{"formula": "I-42d CuInTe2(110) on I-42d AgAlTe2(110)", "xc": "r2SCAN+rVV10", "W_sep [J m-2]": 0.89, "minimum distance across the interface [Å]": 2.60, "dipole at the interface [eV]": -0.07}
{"formula": "Cc Cu2SiSe3(010) on P2/c Lu2WO6(001)", "xc": "r2SCAN+rVV10", "W_sep [J m-2]": 1.27, "minimum interfacial distance [Å]": 1.63, "interfacial dipole energy [eV]": 0.95}